Computed values

* triclinic GdMgFe2O6 (P1): r2SCAN+U shifted to the HSE06 gap theoretical E_onset − Eg 0.23 eV, direct absorption onset at α = 10 μm⁻¹ 1.72 eV, direct absorption coefficient at 589 nm 23 per μm, ideal PCE at 0.5 μm absorber thickness (direct transitions only) 27.0 %
* tetragonal YSc2SnC (P4/mmm): DFT (PBEsol) elastic modulus C33 221.3 GPa, elastic modulus C44 64.15 GPa, VRH Poisson's ratio 0.192, polycrystalline longitudinal sound velocity 6.252 km s⁻¹, speed of sound (shear waves, polycrystal) 3.862 km s⁻¹, Debye temperature ΘD from the average sound velocity 470.6 K
* CsNa(BF4)2 (R-3): DFT (r2SCAN) main component Vzz of the EFG tensor at Cs 4.94 ×10²¹ V/m², asymmetry parameter η of the Cs EFG tensor 0.00, magnitude of the Cs quadrupole coupling constant 0.410 MHz, position of the highest-frequency peak in the cesium NQR spectrum 0.088 MHz, main component Vzz of the EFG tensor at Na 0.096 ×10²¹ V/m², asymmetry parameter η of the Na EFG tensor 0.00
* pyrochlore In2Ru2O7: r2SCAN shifted to the HSE06 gap long-wavelength index of refraction 2.74, ε∞ 7.48, n(589 nm) 3.61, direct absorption onset at α = 1 μm⁻¹ 1.91 eV, theoretical E_onset − Eg 0.32 eV, direct absorption onset at α = 10 μm⁻¹ 2.11 eV